rhombohedral CaEuP₄Th₂ (space group R-3m, rhombohedral) by r2SCAN+U => energy of the trivalent state above the divalent one 0.40 eV per ion, shrinkage in volume from the divalent to the trivalent state 4.6 %